DFT results

CsRbAu<sub>2</sub> [Fm-3m] by r2SCAN => volume of the conventional unit cell (16 atoms) 589.9 Å³
HFeOSe [Pm] by PBEsol => volume of the conventional unit cell 101.6 Å³, number of formula units Z 2
diamond cubic elemental tin by MACE-MPA-0 (machine-learned potential) => volume of the conventional unit cell (8 atoms) 286.4 Å³, volume per atom 35.80 Å³
Ta2TiN3 [Cm] by r2SCAN+SOC => volume of the conventional unit cell 125.0 Å³, number of atoms in the cell 12